crystal & space group & method & first-step aluminum uptake by weight of starting material [%] \\
\hline
Ti$_2$SnO & P6$_3$/mmc & r²SCAN & 2.3 \\